DFT results

monoclinic TaSbSe4 (C2/m, No. 12)
functional: r2SCAN+rVV10
monolayer WF: 5.27 eV
single-layer thickness (outermost atoms, center to center): 3.11 Å
lattice strain on going from bulk to free-standing monolayer: -0.2 %
interlayer distance in the bulk crystal: 6.06 Å
closest interlayer contact distance: 3.60 Å

tetragonal Ca4ScAg5 (P4/mmm, No. 123)
functional: DFT (r2SCAN)
Sc 3d PDOS per atom integrated over occupied states: 1.9
E_F-referenced center of mass of the occupied Sc 3d partial DOS: -1.63 eV
Ag 4d PDOS per atom integrated over occupied states: 9.9
E_F-referenced center of mass of the occupied Ag 4d partial DOS: -5.11 eV

cubic Ni7Si (Fm-3m, No. 225)
functional: DFT-PBEsol
average vacancy-set energy: 1.59 eV

tetragonal Sc4IrAg3 (P4/mmm, No. 123)
functional: DFT (r2SCAN)
unscreened Drude plasma energy: 5.18 eV
minimum unscreened plasma energy over polarizations: 5.09 eV
lowest-energy plasmon: 11.53 eV
plasmonic quality factor −ε_1/ε_2 at 633 nm: 0.38
total solar absorptance of an opaque surface: 42 %
daylight transmittance of a 10 nm film: 50 %

tetragonal LaNdCu2O2S2 (P4mm, No. 99)
functional: hybrid DFT (HSE06)
remark: 4f levels left out
computed minimum direct band gap: 2.87 eV

Ba2PdPtIn4 (Amm2)
functional: DFT (r2SCAN)
mean atomic volume: 27.2 Å3/atom

orthorhombic ScCoAs (Pnma, No. 62)
functional: r2SCAN + spin-orbit coupling
spin-only magnetisation: 0.25 T

NbVGe2Sb2 (P4mm), Zr substituting for Nb, 1 in 4
functional: DFT (LDA)
remark: doubtful: it includes the strain energy of another functional's geometry
substitution energy E_sub: -0.70 eV